DFT results

When the La(Y) defect in rhombohedral La3YO6 in R-3, rhombohedral (3b site (0, 0, 0.5)) is calculated with r²SCAN with HSE06 band edges, the (0/−) CTL above the VBM is 4.94 eV, the (0/−) CTL below the CBM is 0.44 eV, the (−/2−) CTL above the VBM is 5.34 eV and the (−/2−) CTL below the CBM is 0.05 eV. When monoclinic C10H12N2O5S in P2_1, monoclinic is calculated with r²SCAN+rVV10, the cell volume per atom is 9.5 Å³ per atom.